DFT results

La₂CoN₂ (No. 139) by a learned potential, on a structure that the potential relaxed and DFT didn't => mean atomic volume of the structure optimised with a machine-learned potential and not with DFT 17.08 Å³ per atom, energy of formation ΔE_f from a machine-learned interatomic potential at the geometry optimized with that potential rather than DFT -1.096 eV/atom, MLIP energy above competing phases (MLIP-relaxed structure, no DFT relaxation) 66 meV/atom
CuAg2Zn3 (P4/mmm) by a learned potential, on a structure that the potential relaxed and DFT didn't => mean atomic volume of the structure optimised with a machine-learned potential and not with DFT 14.49 Å³ per atom, energy of formation ΔE_f from a machine-learned interatomic potential at the geometry optimized with that potential rather than DFT -0.087 eV/atom, MLIP energy above competing phases (MLIP-relaxed structure, no DFT relaxation) 4 meV/atom
Sr₂Nd₂Cd₂H (No. 82) by a learned potential, on a structure that the potential relaxed and DFT didn't => mean atomic volume of the structure optimised with a machine-learned potential and not with DFT 29.19 Å³ per atom, energy of formation ΔE_f from a machine-learned interatomic potential at the geometry optimized with that potential rather than DFT -0.279 eV/atom, MLIP energy above competing phases (MLIP-relaxed structure, no DFT relaxation) 53 meV/atom
LiGaTiO4 (R3) by a learned potential, on a structure that the potential relaxed and DFT didn't => mean atomic volume of the structure optimised with a machine-learned potential and not with DFT 12.96 Å³ per atom, energy of formation ΔE_f from a machine-learned interatomic potential at the geometry optimized with that potential rather than DFT -2.691 eV/atom, MLIP energy above competing phases (MLIP-relaxed structure, no DFT relaxation) 79 meV/atom
GaBAs2 (I-42d) by a learned potential, on a structure that the potential relaxed and DFT didn't => mean atomic volume of the structure optimised with a machine-learned potential and not with DFT 17.53 Å³ per atom, energy of formation ΔE_f from a machine-learned interatomic potential at the geometry optimized with that potential rather than DFT -0.199 eV/atom, MLIP energy above competing phases (MLIP-relaxed structure, no DFT relaxation) 106 meV/atom
Pt₄Be (No. 87) by a learned potential, on a structure that the potential relaxed and DFT didn't => mean atomic volume of the structure optimised with a machine-learned potential and not with DFT 13.54 Å³ per atom, energy of formation ΔE_f from a machine-learned interatomic potential at the geometry optimized with that potential rather than DFT -0.262 eV/atom, MLIP energy above competing phases (MLIP-relaxed structure, no DFT relaxation) 75 meV/atom
Nb₆ZnIn₂ (No. 139) by a learned potential, on a structure that the potential relaxed and DFT didn't => mean atomic volume of the structure optimised with a machine-learned potential and not with DFT 18.26 Å³ per atom, energy of formation ΔE_f from a machine-learned interatomic potential at the geometry optimized with that potential rather than DFT 0.003 eV/atom, MLIP energy above competing phases (MLIP-relaxed structure, no DFT relaxation) 102 meV/atom